crystal  space group  method  remark  result
B2 YIr  -  LDA  -  volume of the unit cell (2 atoms) 37.70 Å³
rutile GeO2  P42/mnm  PBE  -  unit cell volume (6 atoms) 58.50 Å³
Sc3GeC  Cmcm  r2SCAN  -  cell volume V 351.0 Å³; number of atoms in the cell 20
PaAs  Fm-3m  r2SCAN  -  cell volume (Z = 4) 193.3 Å³
L21-Ni2TiAl  -  BEEF-vdW  -  volume of the unit cell 207.0 Å³; number of formula units Z 4
body-centered tetragonal In  -  r2SCAN  -  unit cell volume 52.55 Å³; number of atoms in the cell 2
rock-salt CaS  Fm-3m  r2SCAN  -  unit cell volume (8 atoms) 185.6 Å³
PbSiO4  C2221  LDA  doubtful: it relaxed to a cell whose proportions differ from the given one's by over 8%  cell volume (Z = 4) 326.1 Å³
IrPt4  I4/m  HSEsol  -  unit cell volume (Z = 2) 145.7 Å³
Al3In3P5As  P1  PET-OMAD-S (machine-learned potential)  -  unit cell volume 277.9 Å³; number of formula units Z 1
Ti3Ni2Pd2As4  Pm  r2SCAN  -  volume of the conventional unit cell (Z = 1) 172.2 Å³
Hf2Rh6C  Fm-3m  PBEsol  -  cell volume (36 atoms) 498.6 Å³; volume per atom 13.85 Å³
Li2NbBiSe6  R-3  PBE  doubtful: it relaxed to a cell whose proportions differ from the given one's by over 8%  unit cell volume (hexagonal axes, Z = 3) 737.4 Å³; volume per atom 24.58 Å³
LaYCo4P4  P4/mmm  r2SCAN  -  volume of the conventional unit cell 148.3 Å³; number of atoms in the cell 10
La2Sn2Te  I4/mmm  r2SCAN  -  conventional cell volume (20 atoms) 635.8 Å³; volume per atom 31.79 Å³
CaTl2Bi2Se2  R-3m  r²SCAN+rVV10  -  unit cell volume (hexagonal axes, 21 atoms) 672.2 Å³
ordered Al0.5Ga0.5N  Cmmm  LDA  -  unit cell volume 177.6 Å³; number of atoms in the cell 16
MnZnCr3AlSe8  R3m  HSE06  -  volume of the unit cell (hexagonal axes, 42 atoms) 899.4 Å³
Ba2Ga3Sn  P3m1  r2SCAN  -  conventional cell volume (Z = 1) 182.8 Å³
LiNbWO6  R3  HSE06  -  unit cell volume (hexagonal axes) 315.6 Å³; number of formula units Z 3
Li4Tl  I4/m  r2SCAN  -  volume of the conventional unit cell 186.7 Å³; number of formula units Z 2
SnBiF  P-6m2  PBEsol  -  cell volume V 64.20 Å³; number of formula units Z 1; volume per atom 21.40 Å³
Rb2NaTa3O9  P-3m1  MACE-MPA-0+D3(BJ) (machine-learned potential)  -  volume of the unit cell (Z = 1) 195.3 Å³
UNCl  P4/nmm  PBEsol  -  volume of the unit cell 101.4 Å³; number of formula units Z 2; volume per atom 16.90 Å³
FrCrN2  Fd-3m  r2SCAN  -  unit-cell volume (32 atoms) 564.5 Å³; volume per atom 17.64 Å³
CaScB4  P6/mmm  PET-OMAD-S (machine-learned potential)  -  volume of the unit cell (Z = 1) 65.12 Å³; volume per atom 10.85 Å³
ZrTaSi  P4/nmm  r2SCAN  -  cell volume 109.0 Å³; number of formula units Z 2; volume per atom 18.16 Å³
NiAl  R-3m  PBEsol  -  conventional cell volume (hexagonal axes) 73.17 Å³; number of formula units Z 3
Sr2PI  P-3m1  vdW-DF-cx  -  conventional cell volume (4 atoms) 136.0 Å³; volume per atom 34.01 Å³
ordered Mg0.25Cd0.75S0.75Se0.25  Fmm2  PBEsol  -  unit-cell volume 1276 Å³; number of atoms in the cell 64
V6MnCo  Pm-3  BEEF-vdW  -  conventional cell volume (Z = 1) 101.3 Å³
Sr2AgMg  P21/m  HSE06  -  unit cell volume (8 atoms) 292.0 Å³